DFT results

Within r2SCAN with HSE06 band edges, H(i) in maricite-type AgMgVO4 is found to have a PL FWHM (300 K, hole capture, initial charge 0) of 0.58 eV.

Within r2SCAN with HSE06 band edges, Y on Al's site in Y4Al2O9 in P21/c (site 4e at 0.35 0.68 0.89) is found to have a 300 K emission peak width (FWHM) for capture of a CBM electron by the +1 charge state of 0.80 eV.

Ho(Ti) in monoclinic TiAs2O7 in C2/c was studied in r2SCAN with HSE06 band edges (remark: further charges may be stable), where its 300 K emission peak width (FWHM) for capture of a CBM electron by the 0 charge state equals 0.75 eV.

Within r2SCAN with HSE06 band edges, Cl(O) in clinoenstatite (MgSiO3) in P21/c (at (0.13, 0.02, 0.74) on a 4e lattice site) is found to have a PL FWHM (300 K, hole capture, initial charge 0) of 1.03 eV.

C on O's site in ZnSe2O5 in Pbcn (site 4c at 0 0.43 0.25) was studied in r2SCAN with HSE06 band edges (remark: further charges may be stable), where its 300 K emission peak width (FWHM) for capture of a CBM electron by the -1 charge state equals 0.65 eV.

Within r2SCAN with HSE06 band edges, N(O) in kotoite-type Mg3(BO3)2 (on the 4g position, fractional coordinates 0.25, 0.68, 0) is found to have a 300 K emission peak width (FWHM) for capture of a CBM electron by the 0 charge state of 0.91 eV.

Within r2SCAN with HSE06 band edges, V(O) in hexagonal Sr3(BO3)P in P63/mmc is found to have a 300 K emission peak width (FWHM) for capture of a CBM electron by the +1 charge state of 0.65 eV.

Ti on Na's site in CsNaTiO3 in Cmcm was studied in r2SCAN with HSE06 band edges, where its PL FWHM (300 K, hole capture, initial charge +2) equals 0.74 eV.

Within r2SCAN with HSE06 band edges, Ni(Hg) in tetragonal HgBeS2 in I-42d (remark: further charges may be stable) is found to have a PL FWHM (300 K, hole capture, initial charge -1) of 0.34 eV.

Within r2SCAN with HSE06 band edges, V(Zn) in trigonal ZnS in P3m1 (1b site (1/3, 2/3, 0.13)) is found to have a 300 K emission peak width (FWHM) for capture of a CBM electron by the -1 charge state of 0.35 eV.

Within r2SCAN with HSE06 band edges, La(Sr) in cubic Sr2CoTaO6 in Fm-3m (remark: further charges may be stable) is found to have a PL FWHM (300 K, hole capture, initial charge 0) of 0.60 eV.

N(Te) in orthorhombic KNaTe in Pnma was studied in r2SCAN+rVV10 with HSE06 band edges, where its PL FWHM (300 K, hole capture, initial charge -1) equals 0.40 eV.

Within r2SCAN+rVV10 with HSE06 band edges, Eu on Ba's site in Ba2SeS in R-3m is found to have a 300 K emission peak width (FWHM) for capture of a CBM electron by the +1 charge state of 0.35 eV.

F(O) in monoclinic Sr3W2O9 in C2/c (8f (0.12, 0.48, 0.91)) was studied in r2SCAN with HSE06 band edges (remark: further charges may be stable), where its PL FWHM (300 K, hole capture, initial charge 0) equals 0.70 eV.

Within r2SCAN with HSE06 band edges, Se(P) in orthorhombic HgPbP14 in Pnma (on the 8d position, fractional coordinates 0.14, 0.05, 0.14) (remark: further charges may be stable) is found to have a PL FWHM (300 K, hole capture, initial charge -1) of 0.35 eV.

F(Se) in hexagonal La3CuSnSe7 in P63 (6c site (0.1, 0.25, 0.47)) was studied in r2SCAN+rVV10 with HSE06 band edges, where its PL FWHM (300 K, hole capture, initial charge -1) equals 0.48 eV.